Simulation summary

Task: estimate the HSE06 result for Ba on Mg's site in Ba2Mg3F10 (space group C2/m) (site 4i at 0.43 0 0.55).
Answer: donor level (0/+1) above E$_{v}$ 1.29 eV and donor level (0/+1) below E$_{c}$ 8.20 eV

Task: estimate the DD-RSH-CAM result for a tungsten dopant on an antimony site (W$_{Sb}$) in trigonal BaSb$_{2}$O$_{6}$ (barium antimonate) (space group P-31m).
Answer: donor level (0/+1) above E$_{v}$ 4.40 eV

Q: What does HSE06 give for an arsenic dopant on a selenium site (As$_{Se}$) in triclinic Bi$_{4}$(P$_{2}$Se$_{6}$)$_{3}$ (space group P-1) (on the 2i (0.39, 0.83, 0.93) site)?
A: The donor level (0/+1) above E$_{v}$ is 0.65 eV, the donor level (0/+1) below E$_{c}$ is 1.39 eV, the acceptor level (−1/0) above E$_{v}$ is 0.67 eV and the acceptor level (−1/0) below E$_{c}$ is 1.37 eV.

Task: estimate the r2SCAN with HSE06 band edges result for a lithium dopant on a zinc site (Li$_{Zn}$) in chalcopyrite-type zinc silicon phosphide.
Answer: acceptor level (−1/0) above E$_{v}$ 0.04 eV and acceptor level (−1/0) below E$_{c}$ 1.94 eV

Q: What does r2SCAN with HSE06 band edges give for a silicon dopant on a gallium site (Si$_{Ga}$) in cubic GaAl$_{3}$P$_{4}$ (space group P-43m)?
A: The donor level (0/+1) above E$_{v}$ is 2.15 eV and the donor level (0/+1) below E$_{c}$ is 0.16 eV.

Task: estimate the r²SCAN result for Ga on Al's site next to a vacancy of Al in θ-Al2O3 (space group C2/m) (remark: Ga_Al–v_Al(-3) may not be converged).
Answer: triple acceptor level (−3/−2) above E$_{v}$ 1.60 eV

Task: estimate the HSE06 result for an antimony dopant on a germanium site (Sb$_{Ge}$) in triclinic K$_{2}$GeSe$_{3}$ (space group P-1).
Answer: donor level (0/+1) above E$_{v}$ 1.29 eV, donor level (0/+1) below E$_{c}$ 1.37 eV, acceptor level (−1/0) above E$_{v}$ 1.55 eV and acceptor level (−1/0) below E$_{c}$ 1.11 eV

Task: estimate the PBE0 result for a gallium dopant on a silicon site paired with lithium at an interstitial site (Ga$_{Si}$–Li$_{i}$) in alpha-quartz silica (remark: Ga_Si–Li_i can rearrange into a lower defect).
Answer: donor level (0/+1) above E$_{v}$ 0.76 eV

Task: estimate the HSE06 result for a sodium dopant on a zinc site paired with a sulfur dopant on an oxygen site (Na$_{Zn}$–S$_{O}$) in wurtzite zinc oxide (space group P6$_{3}$mc).
Answer: transition level (+1/+3) above E$_{v}$ 0.80 eV, transition level (+1/+3) below E$_{c}$ 1.73 eV, transition level (−1/+1) above E$_{v}$ 0.93 eV and transition level (−1/+1) below E$_{c}$ 1.60 eV

Task: estimate the r2SCAN+rVV10 with HSE06 band edges result for the tellurium vacancy (V$_{Te}$) in tetragonal AgZn$_{2}$InTe$_{4}$ (space group I-42m).
Answer: transition level (0/+2) above E$_{v}$ 0.21 eV, transition level (0/+2) below E$_{c}$ 1.32 eV, transition level (−2/0) above E$_{v}$ 1.29 eV and transition level (−2/0) below E$_{c}$ 0.24 eV

Q: What does HSE06 give for the oxygen vacancy (V$_{O}$) in orthorhombic SrBiO$_{2}$Br (space group Cmcm) (remark: further charges may be stable)?
A: The transition level (0/+2) above E$_{v}$ is 2.12 eV, the transition level (0/+2) below E$_{c}$ is 2.14 eV, the acceptor level (−1/0) above E$_{v}$ is 3.90 eV and the acceptor level (−1/0) below E$_{c}$ is 0.35 eV.

Q: What does DD-RSH-CAM give for Li on Ca's site in Na2Ca3B5O8(SO4)2(OH)2Cl (space group C2/c) (site 4e at 0 0.39 0.25) (remark: further charges may be stable)?
A: The acceptor level (−1/0) above E$_{v}$ is 2.78 eV and the acceptor level (−1/0) below E$_{c}$ is 7.26 eV.

Task: estimate the HSE06 result for copper at an interstitial site (Cu$_{i}$) in CaCl2-type platinum dioxide (remark: further charges may be stable).
Answer: double donor level (+1/+2) above E$_{v}$ 1.28 eV and double donor level (+1/+2) below E$_{c}$ 0.76 eV

Q: What does HSE06 give for N on O's site in LiTa3O8 (space group C2/c) (site 8f at 0.12 0.2 0.6)?
A: The triple donor level (+2/+3) above E$_{v}$ is 1.67 eV and the triple donor level (+2/+3) below E$_{c}$ is 3.27 eV.

Task: estimate the r2SCAN with HSE06 band edges result for P on Al's site in GaAl2P3 (space group Cc) (site 4a at 0.5 0.08 0.5).
Answer: double donor level (+1/+2) above E$_{v}$ 1.26 eV, double donor level (+1/+2) below E$_{c}$ 1.03 eV, donor level (0/+1) above E$_{v}$ 1.51 eV, donor level (0/+1) below E$_{c}$ 0.78 eV, acceptor level (−1/0) above E$_{v}$ 2.19 eV and acceptor level (−1/0) below E$_{c}$ 0.10 eV

Task: estimate the r²SCAN result for a boron dopant on a silicon site paired with the nitrogen vacancy (B$_{Si}$–V$_{N}$) in β-silicon nitride.
Answer: transition level (0/+2) above E$_{v}$ 0.50 eV